Calculated properties

[r2SCAN+U] LaVO3 (space group Imma): net magnetic moment μ = 0.00 μ_B/atom
[r2SCAN meta-GGA] Ge2Si (space group P4_2/ncm): net magnetic moment μ = 0.00 μ_B/atom
[r2SCAN+rVV10] LaYSiS5 (space group C2/c): net magnetic moment μ = 0.00 μ_B/atom
[r2SCAN meta-GGA] K3BrCl2 (space group P-3m1): net magnetic moment μ = 0.00 μ_B/atom
[r2SCAN meta-GGA] Rb2Zn3S4 (space group Ibam): net magnetic moment μ = 0.00 μ_B/atom
[r2SCAN meta-GGA] CoNiGa2 (space group P4/mmm): net magnetic moment μ = 0.22 μ_B/atom
[r2SCAN meta-GGA] BaSr2MoSe6 (space group P-1): net magnetic moment μ = 0.00 μ_B/atom
[r2SCAN meta-GGA] CoPt (space group P4/nmm): net magnetic moment μ = 1.15 μ_B/atom [observed: CoPt (tetragonal, P4/mmm): saturation moment per atom 1.18 μB (low temperature)]
[r2SCAN+U] Cs2KPuCl6 (space group P2_1/c): net magnetic moment μ = 0.50 μ_B/atom
[r2SCAN meta-GGA] TaZn2Al (space group P4/mmm): net magnetic moment μ = 0.00 μ_B/atom
[N12] BaRhSO6 (space group P312), +0.75% shear strain between [0001] and [11-20]: net magnetic moment μ = 0.11 μ_B/atom
[r2SCAN+U] Cu3GeCl2F6 (space group C2/m): net magnetic moment μ = 0.08 μ_B/atom